Calculated properties

| Compound | Symmetry | Functional | Result |
|---|---|---|---|
| CuInO | P3 | r2SCAN | cell volume (72 atoms) 979.9 Å³ |
| TaNbN2 | P-6m2 | PET-OMAD-S (machine-learned potential) | unit cell volume 41.76 Å³; number of formula units Z 1 |
| Sr2SnTiO6 | P4/mmm | AM05 | conventional cell volume 127.2 Å³; number of atoms in the cell 10 |
| K5AuPoO2 | P4/mmm | r²SCAN+rVV10 | volume of the unit cell (Z = 1) 267.0 Å³ |
| Ga4AlAs4Sb | R3m | HSE06 | cell volume (hexagonal axes) 722.9 Å³; number of atoms in the cell 30 |
| TiO2 | P63/mmc | PET-OMAD-S (machine-learned potential) | volume of the conventional unit cell 289.1 Å³; number of atoms in the cell 12 |
| Ti3NbN4 | Pm-3m | r2SCAN | unit cell volume (Z = 1) 78.64 Å³ |
| HgZn2SSe2 | P3m1 | HSE06 | cell volume V (Z = 1) 144.1 Å³ |